Simulation summary

| compound | symmetry | theory | remark | result |
|---|---|---|---|---|
| hafnium niobium nitride (HfNb<sub>2</sub>N<sub>3</sub>) | P2/m, No. 10 | r2SCAN | - | unit cell volume 132.0 Å³; number of formula units Z 2 |
| hafnium vanadium carbide (HfV<sub>26</sub>C<sub>27</sub>) | Fm-3m, No. 225 | r2SCAN | - | unit cell volume 1953 Å³; number of formula units Z 4; volume per atom 9.040 Å³ |
| N<sub>2</sub>BrCl | C2/c, No. 15 | r2SCAN+rVV10 | - | unit cell volume 409.0 Å³; number of formula units Z 4 |
| iron germanide (FeGe) | Pm-3m, No. 221 | HSE06 | - | unit cell volume 22.90 Å³; number of formula units Z 1; volume per atom 11.45 Å³ |
| zircon DyVO<sub>4</sub> | - | revPBE | - | unit cell volume (24 atoms) 333.6 Å³ |
| AsI<sub>3</sub> | R-3, No. 148 | BLYP | it relaxed far from the starting structure | unit cell volume (hexagonal axes) 4552 Å³; number of formula units Z 6 |
| indium selenide (In<sub>3</sub>Se) | R-3m, No. 166 | PBEsol | - | unit cell volume (hexagonal axes, 12 atoms) 310.5 Å³ |
| intermetallic MoPt<sub>2</sub>Cd | P4/mmm, No. 123 | HISS | - | unit cell volume 63.10 Å³; number of atoms in the cell 4 |
| Mg4STe3 | Pmn21 | TPSSh | - | unit cell volume 493.1 Å³; number of formula units Z 2 |
| tungsten silicide (WSi) | P2<sub>1</sub>3, No. 198 | PBEsol | - | unit cell volume 114.0 Å³; number of atoms in the cell 8 |
| Cu3(NH3)4Br4 | I4/m | HSE06 | - | unit cell volume (46 atoms) 635.3 Å³ |
| intermetallic MgSc<sub>3</sub>Fe<sub>2</sub> | P4/mmm, No. 123 | SevenNet-0 (machine-learned potential) | - | unit cell volume (Z = 1) 108.8 Å³ |